At the LDA level, MnS2 (No. 164) shows a cell volume (Z = 1) of 44.83 Å³.
At the r²SCAN level, InAlN2 (No. 160) shows a cell volume (hexagonal axes) of 310.5 Å³, a number of formula units Z of 6 and a volume per atom of 12.94 Å³.
At the PET-OMat-S (machine-learned potential) level, Al2InB3As6 (No. 8) shows a cell volume of 468.5 Å³ and a number of formula units Z of 2.
At the r²SCAN+rVV10 level, VMo2N5 (Cmcm) shows a cell volume (Z = 4) of 363.8 Å³.
According to r²SCAN, 4H-Ge has a cell volume (8 atoms) of 182.8 Å³.
According to PBE, Al3GaSb4 (No. 215) has a cell volume of 241.6 Å³ and a number of formula units Z of 1.
According to r²SCAN, Pd2InSe (No. 225) has a cell volume of 280.5 Å³ and a number of formula units Z of 4.
According to r²SCAN, Na2CdSTe (No. 156) has a cell volume of 131.6 Å³ and a number of atoms in the cell of 5.